Calculated properties

Within r2SCAN, Bi₁₂GeO₂₀ [No. 197] is found to have a ρ(300 K) of 8.95 g/cm3, a static bulk modulus of 63 GPa, a modulus of hydrostatic compression at a temperature of 0 K of 61 GPa, a modulus of hydrostatic compression at a temperature of 300 K of 58 GPa, a Cp at 300 K of 703 J/(mol K) and a specific heat (300 K) of 0.242 J g⁻¹ K⁻¹. Experiment gives Bi12GeO20 (I23) a density of 9.239 g/cm³ and a bulk modulus of 63.3 GPa.
TaNbTe₄ [No. 156] (2/2 SL) was studied in PBEsol+DMFT, where its electronic specific-heat coefficient γ equals 17.562 mJ/(mol K²).
Sr₃SnSe₄ [No. 25] was studied in r²SCAN+rVV10, where its phonon entropy Sph(50 K) equals 51.2 J/(mol K), its phonon entropy Sph(100 K) equals 140.8 J/(mol K), its phonon entropy Sph(200 K) equals 263.2 J/(mol K), its phonon entropy Sph(298 K) equals 339.2 J/(mol K), its phonon entropy Sph(600 K) equals 476.8 J/(mol K) and its phonon entropy Sph(1000 K) equals 578.4 J/(mol K).
Within PBEsol+DMFT, Hf5Ru [P4/mmm] (on the lattice of Nb5Ru) is found to have an electronic specific-heat coefficient γ of 18.930 mJ/(mol K²).
Within r2SCAN, ScHf5 [Cm] is found to have an E above hull of 6 meV per atom, a cohesion energy of 5.97 eV/atom, a DOS at the Fermi level of 0.64 per eV per atom, a γ_band of 9.00 mJ/(mol K²), a ρ of 11.51 g/cm3 and a formation energy with SOC of -0.002 eV/atom.
Within PBEsol+DMFT, Ca₂WTiO₆ [No. 12] is found to have an electronic specific-heat coefficient γ of 11.04 mJ/(mol K²).
Within PBEsol+DMFT, Nb₂Mn [No. 139] is found to have an electronic specific-heat coefficient γ of 4.692 mJ/(mol K²).
Within r2SCAN, La₃Si₂ [No. 71] is found to have an E above hull of 54 meV per atom, a cohesion energy of 4.89 eV/atom, a DOS at the Fermi level of 0.72 per eV per atom, a γ_band of 8.50 mJ/(mol K²) and a ρ of 5.60 g/cm3. Experimentally, La3Si2 (P4/mbm) has a density of 5.633 g/cm³ (X-ray).
non-crystalline As₃₆Ge₂₇Te₃₇ was studied in r²SCAN+rVV10 (remark: a learned potential made the glass), where its vibrational entropy at 300 K equals 5.10 k_B per atom and its ZPE equals 24.4 meV per atom.
Sr₂RhRuO₆ [No. 148] was studied in r2SCAN, where its phonon entropy Sph(50 K) equals 14 J/(mol K), its phonon entropy Sph(100 K) equals 58 J/(mol K), its phonon entropy Sph(200 K) equals 149 J/(mol K), its phonon entropy Sph(298 K) equals 223 J/(mol K), its phonon entropy Sph(600 K) equals 378 J/(mol K) and its phonon entropy Sph(1000 K) equals 501 J/(mol K).
TiCoPtCu [No. 47] was studied in r2SCAN, where its E above hull equals 75 meV per atom, its cohesion energy equals 5.18 eV/atom, its DOS at the Fermi level equals 0.27 per eV per atom, its γ_band equals 2.52 mJ/(mol K²), its ρ equals 11.67 g/cm3 and its formation energy with SOC equals -0.435 eV/atom.
Sr₃MgSi₂O₈ (tristrontium magnesium disilicate) [No. 15] was studied in r2SCAN, where its molar heat capacity at constant volume at 50 K equals 46 J/(mol K), its molar heat capacity at constant volume at 100 K equals 119 J/(mol K), its molar heat capacity at constant volume at 200 K equals 207 J/(mol K), its molar heat capacity at constant volume at 298 K equals 256 J/(mol K), its molar heat capacity at constant volume at 600 K equals 315 J/(mol K) and its molar heat capacity at constant volume at 1000 K equals 336 J/(mol K).